Calculated properties

formula, symmetry, case, functional, remark, result, lab value
trigonal Mn4BeMgSe6, P3m1, -, r2SCAN, -, volume 24.5 Å³/atom, -
Ba2VSe4, P21/m, -, vdW-DF2, -, density of states within about 0.4 eV of the Fermi level 0.393 states/eV per atom; spin polarisation near the Fermi level 95.27 %; largest spin moment on one atom 0.952 μB, -
orthorhombic Ga2Sr2O5, Pbca, -, r2SCAN, without LO-TO splitting, highest zone-center phonon 753 cm-1, -
monoclinic CuEuKH4, P21/m, -, r²SCAN shifted to the HSE06 gap, -, calculated onset above band gap 0.02 eV; onset of direct absorption at 10 per μm 2.43 eV; direct absorption at 589 nm 0.00 per μm; efficiency of an ideal solar cell 0.5 μm thick by direct absorption 17.3 %, -
Sr2ZnRuO5, Cmc21, -, r2SCAN, -, bulk over shear modulus 1.86; longitudinal sound speed 5.22 km/s; transverse sound speed 2.92 km/s; mean sound speed 3.25 km/s; Debye temperature 411 K; minimum lattice thermal conductivity 1.1 W/(m K), -
hexagonal AuMn4C2As, P-6m2, -, r2SCAN, -, "sizes of spin moments (with spin-orbit coupling, Mn) 2.36 μB", -
monoclinic NpSi2, C2/c, "ε_[010] = +3.6%, uniaxial", MACE-MPA-0 (machine-learned potential), -, "energy relative to the unstrained cell 12.21 meV/atom; uniaxial stress, positive in tension 5.704 GPa", -
La2Pd11Ga3Th4O10, Cmce, -, "Meep, on r²SCAN", -, wire-grid extinction ratio at 193 nm 34.7 dB; wire-grid transmittance at 193 nm 30 %, -
RbLiTcBr6, P-31c, -, r²SCAN+rVV10, -, Curie Weiss temperature -19 K, -
Ca2RhIn8, P4/mmm, -, r2SCAN, -, bulk modulus 55 GPa, -
yellow TlI, -, -, optB86b-vdW, -, formation energy -0.64 eV/atom, formation enthalpy = -124.2 kJ/mol (298 K)
tetragonal Al4InSb5, I-4m2, -0.8% (001) biaxial strain, PBEsol, -, lowest optical phonon at the zone centre (negative if imaginary) 38.31 cm⁻¹, -
orthorhombic Sn3HgCs2S8, P212121, -, PBE0, -, calculated band gap 3.62 eV, band gap = 2.72 eV (orthorhombic)
MnTiTe4, P-3m1, -, r²SCAN+rVV10, -, nearest neighbours (Mn–Te) 2.69 Å; nearest neighbours (Ti–Te) 2.77 Å, -
hexagonal MoWS4, P-6m2, "ε_[11-20] = -3%, uniaxial", PET-OMAD-S+D3(BJ) (machine-learned potential), -, lowest optical phonon at the zone centre (negative if imaginary) 33.05 cm⁻¹, -
Y3RhGa5, P-62m, -, r2SCAN, -, elastic constant (C11) 159 GPa; elastic constant (C12) 48.6 GPa; elastic constant (C13) 63.4 GPa; elastic constant (C33) 177 GPa; elastic constant (C44) 81.3 GPa, -
monoclinic Mg3MnO8B2, C2/m, -, r²SCAN+U, -, shear modulus 80.2 GPa; Young's modulus 205 GPa; Poisson ratio 0.28; density 3.52 g/cm³; hydrostatic bulk modulus 154 GPa; universal anisotropy index 1.1, -
Hf5TiC6, C2/m, -, r2SCAN, -, mean Bader charge (Hf) 2.06 e; mean Bader charge (Ti) 1.81 e; mean Bader charge (C) -2.02 e, -
normal spinel Al2MgO4, -, "temperature: 300, grain: 20, mass of: Al, mass: 69.7", "Boltzmann equation in r²SCAN, with Al's mass set to 69.7", -, "share of the lattice thermal conductivity that is tunnelling between modes at 300 K by the Boltzmann equation in r2SCAN, with one element's mass changed 3.00 %; share of the heat-carrying phonons' scattering that is by four-phonon collisions at 300 K by the Boltzmann equation in r2SCAN, with one element's mass changed 2.0 %; free path beyond which half of the heat is carried at 300 K by the Boltzmann equation in r2SCAN, with one element's mass changed 156.0 nm; lattice thermal conductivity along a at 300 K by the Boltzmann equation in r2SCAN, with one element's mass changed 28.67 W/(m K); lattice thermal conductivity along b at 300 K by the Boltzmann equation in r2SCAN, with one element's mass changed 28.67 W/(m K); lattice thermal conductivity along c at 300 K by the Boltzmann equation in r2SCAN, with one element's mass changed 28.67 W/(m K)", -
orthorhombic BeLi2Cl4, Pnma, -, r2SCAN, -, bulk modulus 26 GPa, -
Sr8Mn3N8, C2/m, -, r2SCAN, -, states at the Fermi level 0.24 per eV per atom, -
orthorhombic Ni3Se2, Cmcm, lattice parameters set to Ni3S2 values, r2SCAN, -, density of states within about 0.2 eV of the Fermi level 0.628 states/eV per atom, -
CaLa2Ru, R-3m, -, r2SCAN, -, mean Bader basin volume (Ca) 46.3 Å³; mean Bader basin volume (La) 33.9 Å³; mean Bader basin volume (Ru) 30.2 Å³, -
YIr on GaN(10-10), -, -, r2SCAN, -, interface energy 0.14 J/m², -
orthorhombic Co5V, Cmmm, -, r2SCAN, -, log moment slope with log volume 1.19; hydrostatic bulk modulus 186 GPa, -
hexagonal Co11Tm3B4, P6/mmm, -, r2SCAN, -, "electrons per atom (filled shells, Tm 5d) 2.3; band centre from the Fermi level (filled shells, Tm 5d) -2.93 eV; electrons per atom (filled shells, Co 3d) 7.8; band centre from the Fermi level (filled shells, Co 3d) -2.51 eV; electrons per atom (filled shells, B 2p) 2.7; band centre from the Fermi level (filled shells, B 2p) -4.15 eV", -
BaAlCr2O8, P1, -, HSE06, -, calculated least direct gap 1.58 eV, -
orthorhombic AlPd4Ti3, Pmma, -, r2SCAN, -, mean Bader basin volume (Ti) 10.5 Å³; mean Bader basin volume (Pd) 20.3 Å³; mean Bader basin volume (Al) 9.3 Å³, -
YBr2F, P63/mmc, -, r²SCAN+rVV10 shifted to the HSE06 gap, -, onset of direct absorption at 1 per μm 5.11 eV; calculated onset above band gap 0.16 eV; onset of direct absorption at 10 per μm 6.12 eV; direct absorption at 589 nm 0.00 per μm; efficiency of an ideal solar cell 0.5 μm thick by direct absorption 0.0 %, -
tetragonal Ga3Rh, P42/mnm, -, r²SCAN+SOC, "The undoped crystal's own electrons and holes change the coefficient by 10 μV/K or more up to 10²¹ per cm³ at 300 K, up to 10²¹ at 600 K and up to 10²¹ at 900 K, and the second set's often at heavier doping and lower temperature too. Those values, of which some even have their sign reversed, hang on the overlap, and on giving electrons and holes the same relaxation time. HSE06 gives these bands no gap", undoped Seebeck coefficient with scattering by density of states (300 K) -31 μV/K; undoped Seebeck coefficient with scattering by density of states (600 K) -41 μV/K; undoped Seebeck coefficient with scattering by density of states (900 K) -44 μV/K, -
CdS, R3m, -, HSE06, -, calculated smallest direct gap 2.169 eV, "CdS (greenockite, P63mc): band gap = 2.4 eV"
Dy3Se4, I-43d, -, r2SCAN, -, unscreened plasma energy of free electrons 2.56 eV; lowest plasmon 18.09 eV; sunlight absorbed by an opaque piece 70 %; daylight through a 10 nm film 73 %; mean interband ε2 from 800 to 2500 nm 5.9, -